DFT results

At the r²SCAN level, MgZrNiIr in F4̄3m, #216 shows a unit cell volume (Z = 4) of 252.3 Å³ and a volume per atom of 15.77 Å³.
According to HSE, Ba2PbO3 in P-1 has a cell volume V (Z = 2) of 273.5 Å³.
At the PET-MAD-S 1.6 (machine-learned potential) level, WMoSiN in Pmm2, #25 shows a cell volume V (4 atoms) of 51.05 Å³ and a volume per atom of 12.76 Å³.
According to GFN1-xTB (tight binding), SiC in P6̄m2, #187 has a unit cell volume (Z = 4) of 91.83 Å³.
At the PBE+D3(BJ) level, ZnSiN₂ in R3̄m, #166 shows a volume of the conventional unit cell (hexagonal axes, 12 atoms) of 102.6 Å³.
According to vdW-DF2, In3GaAl4As8 in Pm has a unit cell volume of 443.2 Å³, a number of atoms in the cell of 16 and a volume per atom of 27.70 Å³.
At the MACE-MPA-0 (machine-learned potential) level, Hf₂TiSiC₄ in P3m1, #156 (remark: doubtful: it relaxed to a cell whose proportions differ from the given one's by over 8%) shows a unit cell volume (Z = 1) of 109.5 Å³.
At the r²SCAN level, γ-LiAlO₂ shows a unit cell volume (16 atoms) of 166.4 Å³.
At the rev-vdW-DF2 level, Ti₃Sn in Pm3̄n, #223 shows a unit-cell volume of 141.4 Å³ and a number of atoms in the cell of 8.
According to PET-OMAD-S (machine-learned potential), IrSn₂ in Fm3̄m, #225 has a unit-cell volume of 254.5 Å³ and a number of atoms in the cell of 12.
At the LDA level, ordered Sc₀.₇₅Ga₀.₂₅N in Cmmm, #65 shows a unit cell volume (16 atoms) of 167.8 Å³.
According to r²SCAN, Y3Fe4Si6 in Cmmm has a unit cell volume of 424.6 Å³ and a number of formula units Z of 2.
According to GGA-PBEsol, Cu₂TlSe₂ in I4/mmm, #139 has a unit cell volume (10 atoms) of 202.0 Å³.
At the r²SCAN+rVV10 level, KMgRuCl6 in P312 shows a unit cell volume (9 atoms) of 233.8 Å³ and a volume per atom of 25.98 Å³.
According to r²SCAN, BaAuSn₂ in Cmcm, #63 has a volume of the unit cell (Z = 4) of 470.7 Å³.
According to SevenNet-0 (machine-learned potential), LaCeNi₅Cu₅ in Amm2, #38 has a unit cell volume of 350.5 Å³, a number of atoms in the cell of 24 and a volume per atom of 14.61 Å³.
According to r²SCAN+rVV10, Na₂PoO₂(OH)₄ in C2/c, #15 has a volume of the unit cell of 550.7 Å³ and a number of atoms in the cell of 52.
According to MACE-MPA-0 (machine-learned potential), RuCo₄Ag₃ in Pmmm, #47 has a unit cell volume of 111.8 Å³ and a number of formula units Z of 1.
At the r²SCAN level, Hf₂MoC₂N in P6₃/mmc, #194 shows a unit-cell volume (12 atoms) of 136.2 Å³.
At the SevenNet-0 (machine-learned potential) level, rutile MoO2 in P42/mnm shows a volume of the conventional unit cell (6 atoms) of 73.15 Å³ and a volume per atom of 12.19 Å³.
At the GGA-PBEsol level, tetragonal perovskite SrZrO₃ shows a volume of the conventional unit cell (20 atoms) of 279.2 Å³ and a volume per atom of 13.96 Å³.
According to r²SCAN+rVV10, Ba₂LuBiO₆ in R3̄, #148 has a volume of the unit cell (hexagonal axes, 30 atoms) of 459.9 Å³.
At the r²SCAN level, Ho3Sc2S7 in Cm shows a unit cell volume of 503.5 Å³ and a number of atoms in the cell of 24.
According to rSCAN, Ba₂AsCl in P4/mmm, #123 has a volume of the unit cell of 143.7 Å³ and a number of formula units Z of 1.